DFT results

Sr3Al3TaSi2O14 in P321, electrons
functional: r2SCAN + SOC
remark: The electrons are so heavy that they may hop rather than move in bands, which the calculation assumes
thermopower S with 1e+18 carriers/cm³ at 600 K: -790 uV/K
thermopower S with 1e+19 carriers/cm³ at 600 K: -592 uV/K
thermopower S with 1e+20 carriers/cm³ at 600 K: -392 uV/K
thermopower S with 1e+21 carriers/cm³ at 600 K: -185 uV/K

Y3PdSe2 in Fddd
functional: r2SCAN
NN Y–Pd separation: 2.80 angstrom
NN Y–Se separation: 2.89 angstrom

ZrCu5 in F-43m
functional: r2SCAN
wavelength at the reflectance minimum: 520 nm
minimum reflectance of the dip: 52 %

ordered Ga1.5Al0.5O3 in R-3
functional: r2SCAN
m_h (∥ ab): 2.3 m_e
m_h* (∥ c): 2.3 m_e

Ca3YB24 in Cmmm
functional: r2SCAN
elastic shear modulus: 92.7 GPa
Young's modulus: 234 GPa
Poisson's coefficient ν: 0.26
D_calc: 2.78 g/cm³
bulk modulus: 162 GPa
universal elastic anisotropy index: 3.8

Ce2Ni4Ga3 in C2/m
functional: r2SCAN
D_calc: 7.90 g/cm³
signed distance to the hull of all other phases (positive above): 192 meV atom⁻¹
cohesive energy of the solid: 4.26 eV/atom
DOS(E_F): 1.19 per eV per atom

PuNb2O8 in C2/m
functional: r2SCAN
Pu-site μ_spin magnitude (incl. SOC): 1.55 μB
total spin moment (SOC included): 1.90 μB per formula unit

SiAs12O20 in I-4, (100) surface plane
functional: r2SCAN
remark: perhaps lowered by a distortion
surface energy: 0.4 J/m^2